First-principles data

- orthorhombic RaTa6O16 (space group Amm2, No. 38): DFT (r2SCAN) volume of the unit cell 610.0 Å³, number of atoms in the cell 46, volume per atom 13.26 Å³
- hexagonal ZrFe3 (space group P6_3/mmc, No. 194): DFT (r2SCAN) cell volume V 343.2 Å³, number of atoms in the cell 24
- MgIr2Ga (space group P4/mmm): PET-OMAD-S (machine-learned potential) cell volume V 55.89 Å³, number of formula units Z 1
- hexagonal Fe3Cu3Sb2As (space group P-6, No. 174): PET-OMat-S (machine-learned potential) (remark: not the ground state) unit cell volume 146.7 Å³, number of formula units Z 1
- cubic Mg6Ni7Al16 (space group Fm-3m, No. 225): DFT (r2SCAN) volume of the unit cell (Z = 4) 1710 Å³
- tetragonal Ta2Ru (space group P4/mmm, No. 123): DFT (r2SCAN) cell volume (6 atoms) 98.74 Å³
- triclinic K2Sn2Se5S (space group P1, No. 1): DFT (LDA) unit cell volume 287.8 Å³, number of formula units Z 1
- tetragonal ZnY2GeN4 (space group I-42m, No. 121): DFT (r2SCAN) unit cell volume 236.1 Å³, number of formula units Z 2
- Ba2ZrPbO6 (space group I4/m): DFT-PBEsol conventional cell volume 300.2 Å³, number of atoms in the cell 20, volume per atom 15.01 Å³
- cubic Sr3In (space group Fm-3m, No. 225): DFT (r2SCAN) volume of the unit cell (16 atoms) 640.2 Å³
- AuCuHg2Si2 (space group F222): DFT-PBEsol unit cell volume 420.8 Å³, number of formula units Z 4, volume per atom 17.53 Å³
- NaCl-type cuprous chloride: r²SCAN+rVV10 unit cell volume (8 atoms) 128.6 Å³, volume per atom 16.07 Å³